Cu4PtRh3 (P2/m) / PBEsol+DMFT / γ_el: 18.696 mJ/(mol K²)
CoS4V2 (C2/m) / PBEsol+DMFT / γ_el: 16.856 mJ/(mol K²)
NiSiTa (F-43m), -2% biaxial strain in the (001) plane / PBEsol+DMFT / γ_el: 5.148 mJ/(mol K²)
NiPt (I41/amd) / PBEsol+DMFT / γ_el: 14.966 mJ/(mol K²); vs experimental value: Pt0.5Ni0.5 (alloy, disordered fcc, Fm-3m): Sommerfeld coefficient 12.81 mJ/(mol K²) (polycrystal, disordered, low-temperature specific heat)
CsFe2P2 (I4/mmm), on the lattice of CsFe2As2 / PBEsol+DMFT / γ_el: 16.100 mJ/(mol K²)
PdNiP (P4/nmm), (100) surface, 10.7 Å film / PBEsol+DMFT / γ_el: 2.415 mJ/(mol K²)
Al6NbZr (Cmmm) / PBEsol+DMFT / γ_el: 5.128 mJ/(mol K²)
Co2PtTe6 (11-20) surface (P-31m), 13.4 Å film / PBEsol+DMFT / γ_el: 15.282 mJ/(mol K²)